When Rh2Sb (Fm-3m, cubic) is calculated with LDA, the volume of the unit cell (Z = 4) is 208.0 Å³.

When TlSc2RbSe4 (P-6m2, hexagonal) is calculated with rSCAN, the unit cell volume is 214.4 Å³ and the number of atoms in the cell is 8.

We ran r²SCAN+rVV10 on In4SbSe3 (I4/mmm, tetragonal) and found that its unit cell volume is 406.2 Å³ and its number of atoms in the cell is 16.

When TiW2NbC4 (Cmm2, orthorhombic) is calculated with GGA-PBEsol, the conventional cell volume (Z = 2) is 169.4 Å³.

When Na4ClF3 (Pm-3m, cubic) is calculated with GGA-PBEsol, the unit cell volume (8 atoms) is 123.3 Å³ and the volume per atom is 15.42 Å³.

When TiZr3O6Se2 (Pm, monoclinic) is calculated with MACE-MPA-0+D3(BJ) (machine-learned potential), the volume of the conventional unit cell is 181.1 Å³, the number of atoms in the cell is 12 and the volume per atom is 15.09 Å³.

We ran HSE on Ga6CuLa (P4/mmm, tetragonal) and found that its unit cell volume is 150.7 Å³ and its number of atoms in the cell is 8.

We ran PBE+D3 on Ag2S (Pn-3m, cubic) (remark: doubtful) and found that its unit cell volume is 155.3 Å³ and its number of formula units Z is 2.